Simulation summary

Calculations on Mg2AgH5 (space group Cmcm) with DFT (PBEsol) yield an atomic volume of 10.6 Å3/atom.
Calculations on Ni2LaMgSi2 (space group P-3m1, #164) with GAM yield an atomic volume of 16.5 Å3/atom.
With r2SCANh, we obtain for CoP2 (space group P21/c, #14) an atomic volume of 12.8 Å3/atom.
With DFT-LDA, we obtain for TiSnS2Se2 (space group P3m1, #156) (at 2 GPa) an atomic volume of 20.5 Å3/atom.
With MACE-MPA-0 (machine-learned potential), we obtain for NiAg (space group Pmma) an atomic volume of 14.5 Å3/atom.
Calculations on Mn2La3N6 (space group I4/mmm, #139) with DFT (r2SCAN) yield an atomic volume of 13.7 Å3/atom.
Calculations on TlFeBr3 (space group Pnma) with r2SCAN+U+rVV10 yield an atomic volume of 27.5 Å3/atom.
Calculations on Zn5Mg3Co (space group P-62m, #189) with PET-OMat-S (machine-learned potential) yield an atomic volume of 16.1 Å3/atom.